r2SCAN+rVV10 run on CoWCl7 (P42/mmc, tetragonal) finished: unit cell volume (18 atoms) = 476.5 Å³
PBEsol run on FePtMn2Ni4 (Amm2, orthorhombic) finished: cell volume = 187.9 Å³, number of formula units Z = 2
r2SCAN run on Ca3(CN2)S2 (P-3m1, trigonal) finished: cell volume V = 151.7 Å³, number of formula units Z = 1
rMS-RPBEl run on WZrSi2 (Imm2, orthorhombic) finished: conventional cell volume (Z = 2) = 130.8 Å³